* C11b tungsten silicide: r2SCAN+SOC (remark: The undoped crystal's own electrons and holes change the coefficient by 10 μV/K or more up to 10²⁰ per cm³ at 300 K, up to 10²¹ at 600 K and up to 10²¹ at 900 K, and the second set's often at heavier doping and lower temperature too. Those values, of which some even have their sign reversed, hang on the overlap, and on giving electrons and holes the same relaxation time. HSE06 gives these bands no gap) intrinsic S<sub>aa</sub>(300 K) 4 μV K⁻¹, intrinsic S<sub>aa</sub>(600 K) 9 μV K⁻¹, intrinsic S<sub>aa</sub>(900 K) 15 μV K⁻¹, intrinsic S<sub>cc</sub>(300 K) -8 μV K⁻¹, intrinsic S<sub>cc</sub>(600 K) -17 μV K⁻¹, intrinsic S<sub>cc</sub>(900 K) -25 μV K⁻¹
* tantalum cobalt silicide TaCoSi (Pnma, #62): HSE06+SOC intrinsic S<sub>aa</sub>(300 K) 14 μV K⁻¹, intrinsic S<sub>aa</sub>(600 K) 10 μV K⁻¹, intrinsic S<sub>aa</sub>(900 K) -2 μV K⁻¹, intrinsic S<sub>bb</sub>(300 K) 8 μV K⁻¹, intrinsic S<sub>bb</sub>(600 K) 0 μV K⁻¹, intrinsic S<sub>bb</sub>(900 K) -7 μV K⁻¹
* indium triphosphide (InP<sub>3</sub>) (R-3m, #166): HSE06+SOC intrinsic S<sub>aa</sub>(300 K) 5 μV K⁻¹, intrinsic S<sub>aa</sub>(600 K) 14 μV K⁻¹, intrinsic S<sub>aa</sub>(900 K) 19 μV K⁻¹, intrinsic S<sub>cc</sub>(300 K) 8 μV K⁻¹, intrinsic S<sub>cc</sub>(600 K) 15 μV K⁻¹, intrinsic S<sub>cc</sub>(900 K) 20 μV K⁻¹
* HfZr2Pd4As4 (Pm): r2SCAN+SOC (remark: The undoped crystal's own electrons and holes change the coefficient by 10 μV/K or more up to 10²⁰ per cm³ at 300 K, up to 10²¹ at 600 K and up to 10²¹ at 900 K, and the second set's often at heavier doping and lower temperature too. Those values, of which some even have their sign reversed, hang on the overlap, and on giving electrons and holes the same relaxation time. r2SCAN can close a real gap. HSE06 gives these bands no gap) undoped Seebeck coefficient along the third-best conducting direction at 300 K -4 μV K⁻¹, undoped Seebeck coefficient along the third-best conducting direction at 600 K 4 μV K⁻¹, undoped Seebeck coefficient along the third-best conducting direction at 900 K 1 μV K⁻¹
* bismuth zinc titanate (Bi<sub>2</sub>ZnTiO<sub>6</sub>) (Cm, #8): r2SCAN+SOC S (undoped, 900 K) -276 μV K⁻¹
* Sb<sub>4</sub>SiTe<sub>7</sub> (P-3m1, #164): HSE06+SOC S (undoped, 600 K) 80 μV K⁻¹
* IrSbSe4 (C2/m): r2SCAN+SOC (remark: The undoped crystal's own electrons and holes change the coefficient by 10 μV/K or more up to 10¹⁸ per cm³ at 600 K and up to 10¹⁹ at 900 K, and the second set's often at heavier doping and lower temperature too. Those values hang on the gap, and on giving electrons and holes the same relaxation time. r2SCAN usually makes a gap too narrow. HSE06 gives these bands a gap of 0.95 eV) thermoelectric power of the undoped crystal along its lowest-resistivity direction at 300 K 740 μV K⁻¹, thermoelectric power of the undoped crystal along its lowest-resistivity direction at 600 K 306 μV K⁻¹, thermoelectric power of the undoped crystal along its lowest-resistivity direction at 900 K 139 μV K⁻¹, undoped Seebeck coefficient along the second-best conducting direction at 300 K -894 μV K⁻¹, undoped Seebeck coefficient along the second-best conducting direction at 600 K -212 μV K⁻¹, undoped Seebeck coefficient along the second-best conducting direction at 900 K -14 μV K⁻¹
* BaSe2S (P-421m): r2SCAN+SOC (remark: The undoped crystal's own electrons and holes change the coefficient by 10 μV/K or more up to 10¹⁸ per cm³ at 900 K, and the second set's often at heavier doping and lower temperature too. Those values hang on the gap, and on giving electrons and holes the same relaxation time. r2SCAN usually makes a gap too narrow. HSE06 gives these bands a gap of 1.86 eV) S (undoped, 600 K) -648 μV K⁻¹, S (undoped, 900 K) -402 μV K⁻¹